Calculations on Mo1 Se4 W1 (P$\bar{6}$m2, no. 187) with PBE+D3(BJ) yield a cell volume of 118.8 Å³ and a number of formula units Z of 1.

With r2SCAN, we obtain for Bi1 Mn7 Pt24 (Pm$\bar{3}$m, no. 221) a cell volume (32 atoms) of 489.6 Å³ and a volume per atom of 15.30 Å³.

With r²SCAN+U+rVV10, we obtain for Cr(NH3)3Br3 (P-1) a cell volume (Z = 2) of 390.7 Å³.

Calculations on Mn3 Mo1 V2 (P4/mmm, no. 123) with r2SCAN yield a cell volume (6 atoms) of 80.94 Å³.